Calculated properties

Task: estimate the r2SCAN+rVV10 result for cobaltous chloride in P-3m1, no. 164.
Answer: density 3.72 g/cm³, energy above competing phases 33 meV/atom and cohesive energy 3.58 eV/atom
When CoCl2 (R-3m) is measured, the density is 3.4 g/cm³ (298 K) and the cohesive energy is 3.42 eV per atom (heats of formation).